Computed values

crystal & space group & method & result \\
\hline
Ca$_2$Pd$_3$Sc & P4/mmm, No. 123 & r²SCAN & absolute value of eQV_zz/h at the scandium nucleus 6.27 MHz; maximum scandium nuclear quadrupole resonance (NQR) frequency 1.34 MHz \\
Al$_4$GaPd$_3$Sr$_2$ & P$\bar{4}$m2, No. 115 & r²SCAN & absolute value of eQV_zz/h at the gallium nucleus 23.0 MHz; maximum gallium nuclear quadrupole resonance (NQR) frequency 11.5 MHz \\
La$_2$NiP$_2$Pd & P$\bar{6}$m2, No. 187 & r²SCAN & absolute value of eQV_zz/h at the nickel nucleus 30.2 MHz; maximum nickel nuclear quadrupole resonance (NQR) frequency 15.1 MHz \\
Zr2MnPd9 & P4/mmm & r²SCAN & absolute value of eQV_zz/h at the manganese nucleus 3.84 MHz; maximum manganese nuclear quadrupole resonance (NQR) frequency 1.15 MHz \\
YScO2S & P4mm & r²SCAN & absolute value of eQV_zz/h at the sulfur nucleus 1.08 MHz; maximum sulfur nuclear quadrupole resonance (NQR) frequency 0.539 MHz \\
Ba$_2$CaO$_6$U & C2/m, No. 12 & r²SCAN & absolute value of eQV_zz/h at the calcium nucleus 0.739 MHz; maximum calcium nuclear quadrupole resonance (NQR) frequency 0.157 MHz; main component V$_{zz}$ of the EFG tensor at U -10.9 ×10²¹ V/m²; (V$_{xx}$ − V$_{yy}$)/V$_{zz}$ at the U site 0.64 \\
Cu$_2$NiPt$_2$ & C2/m, No. 12 & r²SCAN & absolute value of eQV_zz/h at the copper nucleus 6.08 MHz; maximum copper nuclear quadrupole resonance (NQR) frequency 3.04 MHz \\
AuBa$_2$GaN & P2$_1$/m, No. 11 & r2SCAN+rVV10 & absolute value of eQV_zz/h at the nitrogen nucleus 0.436 MHz; maximum nitrogen nuclear quadrupole resonance (NQR) frequency 0.404 MHz \\
Hf2TiCu & P4/mmm & r²SCAN & absolute value of eQV_zz/h at the titanium nucleus 3.70 MHz; maximum titanium nuclear quadrupole resonance (NQR) frequency 0.793 MHz; main component V$_{zz}$ of the EFG tensor at Cu -2.66 ×10²¹ V/m²; (V$_{xx}$ − V$_{yy}$)/V$_{zz}$ at the Cu site 0.00; absolute value of eQV_zz/h at the copper nucleus 14.1 MHz; maximum copper nuclear quadrupole resonance (NQR) frequency 7.06 MHz \\
BBaF$_{10}$V & Pnma, No. 62 & r²SCAN & absolute value of eQV_zz/h at the vanadium nucleus 2.20 MHz; maximum vanadium nuclear quadrupole resonance (NQR) frequency 0.472 MHz; main component V$_{zz}$ of the EFG tensor at B 0.033 ×10²¹ V/m²; (V$_{xx}$ − V$_{yy}$)/V$_{zz}$ at the B site 0.14; absolute value of eQV_zz/h at the boron nucleus 0.033 MHz; maximum boron nuclear quadrupole resonance (NQR) frequency 0.016 MHz \\
BCaPt$_3$ & P$\bar{6}$m2, No. 187 & r²SCAN & absolute value of eQV_zz/h at the boron nucleus 0.499 MHz; maximum boron nuclear quadrupole resonance (NQR) frequency 0.250 MHz \\
Cl$_4$IRbTi & C2/m, No. 12 & r2SCAN+rVV10 & absolute value of eQV_zz/h at the titanium nucleus 7.79 MHz; maximum titanium nuclear quadrupole resonance (NQR) frequency 1.67 MHz; main component V$_{zz}$ of the EFG tensor at I 28.6 ×10²¹ V/m²; (V$_{xx}$ − V$_{yy}$)/V$_{zz}$ at the I site 0.31; absolute value of eQV_zz/h at the iodine nucleus 476 MHz; maximum iodine nuclear quadrupole resonance (NQR) frequency 140 MHz \\
BiMg$_2$Pd$_5$ & Pbam, No. 55 & r²SCAN & absolute value of eQV_zz/h at the bismuth nucleus 101 MHz; maximum bismuth nuclear quadrupole resonance (NQR) frequency 16.7 MHz \\
AuBaSnZn$_2$ & I4mm, No. 107 & r²SCAN & absolute value of eQV_zz/h at the zinc nucleus 2.62 MHz; maximum zinc nuclear quadrupole resonance (NQR) frequency 0.779 MHz; main component V$_{zz}$ of the EFG tensor at Sn 11.9 ×10²¹ V/m²; (V$_{xx}$ − V$_{yy}$)/V$_{zz}$ at the Sn site 0.00 \\
CrN$_2$Zn & I$\bar{4}$2d, No. 122 & r²SCAN & absolute value of eQV_zz/h at the chromium nucleus 7.48 MHz; maximum chromium nuclear quadrupole resonance (NQR) frequency 3.74 MHz; main component V$_{zz}$ of the EFG tensor at N -0.60 ×10²¹ V/m²; (V$_{xx}$ − V$_{yy}$)/V$_{zz}$ at the N site 0.16; absolute value of eQV_zz/h at the nitrogen nucleus 0.295 MHz; maximum nitrogen nuclear quadrupole resonance (NQR) frequency 0.233 MHz \\
Al$_3$Au$_2$HfIrZr$_2$ & Amm2, No. 38 & r²SCAN & absolute value of eQV_zz/h at the zirconium nucleus 19.9 MHz; maximum zirconium nuclear quadrupole resonance (NQR) frequency 5.65 MHz \\